Computed values

At the r²SCAN level, Hf<sub>6</sub>FeAs<sub>2</sub> in P-62m shows a volume of the unit cell (9 atoms) of 168.8 Å³.